Computed values

Compound & Space group & Method & Result \\
\hline
ZnIn$_{2}$S$_{2}$Se$_{2}$ & #1 & PBEsol & unit cell volume (7 atoms) 174.6 Å³; volume per atom 24.95 Å³ \\
HfCoPt$_{2}$Si$_{4}$ & #6 & r2SCAN & unit cell volume 119.0 Å³; number of formula units Z 1 \\
Np$_{2}$BrF$_{6}$ & #12 & r2SCAN & unit-cell volume (18 atoms) 288.9 Å³ \\
Cs$_{2}$RbYF$_{6}$ & #225 & PET-MAD-S 1.6 (machine-learned potential) & unit cell volume 893.8 Å³; number of formula units Z 4 \\
zincblende GaSb & #216 & BLYP & cell volume V 256.4 Å³; number of atoms in the cell 8; volume per atom 32.05 Å³ \\
Nb$_{5}$W$_{4}$ & #139 & r2SCAN & unit cell volume 304.7 Å³; number of formula units Z 2; volume per atom 16.93 Å³ \\
K4NiPdTe4 & C2/m & r2SCAN & conventional cell volume (20 atoms) 641.8 Å³ \\
Cd$_{5}$S$_{3}$Se$_{2}$ & #160 & r2SCAN & cell volume (hexagonal axes) 802.1 Å³; number of formula units Z 3 \\
MoFeB & #189 & MACE-MPA-0 (machine-learned potential) & unit cell volume 92.23 Å³; number of formula units Z 3 \\
MgB$_{2}$Se$_{4}$ & #87 & PBEsol & cell volume V 277.0 Å³; number of formula units Z 2 \\
Cd$_{3}$ZnO$_{4}$ & #65 & PBEsol & unit cell volume (16 atoms) 196.5 Å³ \\
WMo$_{4}$As$_{4}$P & #8 & PBEsol & unit cell volume (20 atoms) 310.6 Å³ \\
LaCuGe & P63/mmc & PBE & cell volume V 133.4 Å³; number of formula units Z 2 \\
SnGeAs$_{2}$ & #122 & PBEsol & unit cell volume 383.2 Å³; number of atoms in the cell 16 \\
LaYTa$_{2}$O$_{8}$ & #3 & MACE-MPA-0 (machine-learned potential) & cell volume 161.3 Å³; number of atoms in the cell 12 \\
Zr3Hg & Pm-3n & SCAN & cell volume V (Z = 2) 171.5 Å³; volume per atom 21.44 Å³ \\